Simulation summary

## Pb$_2$GaNbO$_6$ in No. 225
MS2 results
cell volume V (Z = 4): 499.2 Å³
volume per atom: 12.48 Å³

## Sc2InGaN4 in P4/mmm
SevenNet-0 (machine-learned potential) results
cell volume V: 92.34 Å³
number of formula units Z: 1

## MgCd$_2$Hg$_3$Se$_6$ in No. 156
PBEsol results
cell volume V: 339.2 Å³
number of formula units Z: 1
volume per atom: 28.27 Å³

## NaTbO$_2$ in No. 166
SevenNet-0 (machine-learned potential) results
cell volume V (hexagonal axes): 173.6 Å³
number of atoms in the cell: 12
volume per atom: 14.47 Å³

## γ-MoC in P-6m2
PET-OMAD-S (machine-learned potential) results
cell volume V: 20.33 Å³
number of formula units Z: 1

## V$_{11}$Al$_4$ in No. 136
r2SCAN results
cell volume V: 418.8 Å³
number of atoms in the cell: 30

## Sc$_{14}$ZrNb in No. 38
r2SCAN results
cell volume V: 773.8 Å³
number of formula units Z: 2

## ordered Hg$_{0.5}$Zn$_{0.5}$SnSb$_2$ in No. 42
PBEsol results
cell volume V (32 atoms): 1044 Å³

## PdTi3Ge2Si2 in Pm
MACE-MPA-0 (machine-learned potential) results
cell volume V: 129.5 Å³
number of atoms in the cell: 8

## WO3 in Pm-3m
r2SCAN results
cell volume V: 54.80 Å³
number of atoms in the cell: 4

## ScNbMoGa in No. 99
r2SCAN results
cell volume V: 70.30 Å³
number of formula units Z: 1

## SrMg2AuGa in I4mm
PET-OMAD-S (machine-learned potential) results
cell volume V (Z = 2): 233.7 Å³

## NaH2(BH4) in Fdd2
HSE06 results
cell volume V (Z = 8): 691.8 Å³

## Ba$_4$BiSb in No. 107
PET-MAD-S 1.6 (machine-learned potential) results
cell volume V (Z = 2): 524.4 Å³
volume per atom: 43.70 Å³

## Pd$_2$Ni$_3$In$_2$ in No. 12
HSE06 results
cell volume V (14 atoms): 201.7 Å³
volume per atom: 14.41 Å³

## orthorhombic BaF$_2$
PET-OMat-S (machine-learned potential) results
cell volume V (12 atoms): 226.0 Å³